{"compound": "nickel selenide NiSe4", "space_group": "P1", "method": "r2SCAN+rVV10", "largest atom-resolved magnetic moment [μB]": 1.17, "magnetization [T]": 0.00, "absolute DOS spin polarization at EF [%]": 8}
{"compound": "GeV3OS4", "space_group": "P2/m", "method": "r2SCAN+rVV10", "remark": "the magnetic order is undecided", "largest atom-resolved magnetic moment [μB]": 2.09, "magnetization [T]": 0.24, "absolute DOS spin polarization at EF [%]": 47, "energy of the lowest non-ferromagnetic order relative to the ferromagnetic state [meV per magnetic atom]": -35}